Computed values

At the r²SCAN level, germanium phosphide (P4₂/m, tetragonal) shows a density of 3.71 g/cm³, an energy above competing phases of 62 meV/atom and a cohesive energy of 3.60 eV/atom. As measured, GeP (tetragonal high-pressure phase (distorted NaCl), quenched, I4mm) has a density of 4.9 g/cm³ (X-ray density). At the r²SCAN level, Cs2SrTi2O6 (I4/mmm) shows a density of 4.92 g/cm³, an energy above competing phases of 100 meV/atom and a cohesive energy of 5.59 eV/atom. According to optB86b-vdW, dibarium nitride (R3̄m, rhombohedral) has a density of 4.74 g/cm³, an energy above competing phases of -17 meV/atom and a states at Fermi level of 0.77 per eV per atom. At the r2SCAN+rVV10 level, BiCu₄O₃ (P1̄, triclinic) shows a density of 7.74 g/cm³, an energy above competing phases of 209 meV/atom, a cohesive energy of 3.98 eV/atom and a states at Fermi level of 0.13 per eV per atom.